Calculated properties

r²SCAN+rVV10 gives Fr2CuAsCl6 in No. 225 a mean electron effective mass of 0.36 electron masses.
r²SCAN with HSE06 band edges gives substitutional silicon on the aluminum site in yttrium aluminium monoclinic (Y4Al2O9) (site 4e at 0.22 0.18 0.63, in the growth that favours it most) (remark: further charges may be stable) a formation energy with Fermi level at valence band top (charge +1) of -4.46 eV.
DFT (r2SCAN) predicts that Cu3Au-type HfPt3 has a density of 19.72 g/cm³, an energy above competing phases of -143 meV/atom, a cohesive energy of 7.00 eV/atom and a states at Fermi level of 0.05 per eV per atom.
hybrid DFT (HSE06) gives FrAs4O6Br in No. 191 a theoretical least direct gap of 4.59 eV, a theoretical band gap with spin-orbit coupling of 4.21 eV and a theoretical least direct gap with spin-orbit coupling of 4.57 eV.
r²SCAN+rVV10 gives C16H11OCl in No. 1 a hole mass (at 15° from a) of 2.1 m_e, a hole mass (at 17° from [110]) of 5.3 m_e and a hole mass (at 19° from the normal to the ab plane) of 7.6 m_e.
DFT (r2SCAN) predicts that LaRuAl in C2/m has a formation energy of -0.50 eV per atom.
DFT (r2SCAN) predicts that Ga4NP2As in I-42m (+1.8% shear strain between [110] and [001]) has an energy relative to the unstrained cell of 1.521 meV/atom and a shear stress of 1.494 GPa.
r²SCAN+rVV10 gives amorphous SiAlOxNy (Si:Al = 90:10, O:N = 10:90) (remark: a learned potential made the glass; this method failed its lab check; its conductivities tend to be low) a Allen-Feldman thermal conductivity (100 K) of 0.502 W/(m K), a Allen-Feldman thermal conductivity (150 K) of 0.824 W/(m K), a Allen-Feldman thermal conductivity (200 K) of 1.08 W/(m K), a Allen-Feldman thermal conductivity (250 K) of 1.27 W/(m K), a Allen-Feldman thermal conductivity (400 K) of 1.61 W/(m K) and a Allen-Feldman thermal conductivity (500 K) of 1.73 W/(m K).
r²SCAN+rVV10 predicts that C12H21NO4 in No. 1 has an electron density of states mass of 13 m_e, an effective density of conduction states at 300 K of 1.2e+21 per cm³, a distance to the next conduction band of 0.14 eV, a hole mass of 26 m_e, a hole density of states mass of 10 m_e and an effective density of valence states at 300 K of 8.5e+20 per cm³.
r²SCAN+rVV10 gives SnBiSb in No. 156 an interband ε2 (3 eV) of 2.0 and an interband ε2 (5 eV) of 1.2.
DFT (r2SCAN) gives YScPdPt in No. 38 a nearest neighbours (Y–Pd) of 2.74 Å and a nearest neighbours (Sc–Pt) of 2.83 Å.
DFT (r2SCAN) gives RhPtCu3 in No. 12 a theoretical band gap with spin-orbit coupling of 0.00 eV.
DFT (r2SCAN) gives AcRuO4Cl in No. 12 a mean Bader basin volume (Ac) of 21.9 Å³, a mean Bader basin volume (Ru) of 13.2 Å³, a mean Bader basin volume (Cl) of 34.4 Å³ and a mean Bader basin volume (O) of 17.4 Å³.
DFT (r2SCAN) gives LaY3 in No. 65 a nearest neighbours (La–Y) of 3.64 Å and a nearest neighbours (Y–Y) of 3.64 Å.
r²SCAN+rVV10 gives Fr2AuI7 in I4/mmm an electrons per atom (filled shells, Au 5d) of 9.5, a band centre from the valence band top (filled shells, Au 5d) of -4.13 eV, an electrons per atom (filled shells, I 5p) of 5.3 and a band centre from the valence band top (filled shells, I 5p) of -1.70 eV.
Experiment gives CaF2 (Fm-3m) an electronic permittivity of 2.04, a refractive index of 1.4338 (polycrystal, at 589 nm, 297 K, hot-pressed, 99.998% dense, spectrometer) and a size of the birefringence of 0.0025 (evaporated film, from columnar microstructure, optic axis normal to film). hybrid DFT (HSE06) predicts that CaF2 (calcium difluoride) in No. 136 has an electronic permittivity of 1.96, a refractive index of 1.40, a birefringence of 0.029, a reflectance below the gap of 0.028 and an electronic polarisability of 2.74 Å³ per formula unit.